{"formula": "a-GeSbTeSe (atomic ratio Ge:Sb:Te:Se = 35:14:22:29)", "xc": "r²SCAN+rVV10", "remark": "a learned potential made the glass", "density [g/cm³]": 5.29}
{"formula": "β-NaFeO2-type lithium selenogallate", "xc": "DFT-r2SCAN", "mean electron effective mass [electron masses]": 0.32}
{"formula": "BaZnO2 (barium zinc oxide)", "sg": "P3121", "case": "Mn substitutional on Zn", "xc": "r²SCAN with HSE06 band edges", "zero phonon line (hole capture at charge 0) [eV]": 2.18}
{"formula": "Al2RuFe", "sg": "P2/m", "xc": "DFT-r2SCAN", "formation energy [eV per atom]": -0.50}